compound	symmetry	theory	result
LiLaTa2O7	I-4m2	r2SCAN meta-GGA	electronic dielectric constant 4.05; frequency of the lowest Γ-point optical mode 70 cm⁻¹; max. Gamma-point phonon frequency (incl. LO/TO splitting) 932 cm⁻¹; average frequency ω_avg of the polar lattice vibrations 96 cm⁻¹
MgSc2O4	Fd-3m	HSE06 hybrid DFT	calculated band gap 5.73 eV
RbPO3	C222_1	r2SCAN meta-GGA	crystal density 3.18 g cm⁻³; formation energy with respect to competing phases 21 meV/atom; atomization energy per atom 4.94 eV per atom
KNaSn2O3	Cm	DFT (PBEsol)	formation energy per atom -1.44 eV per atom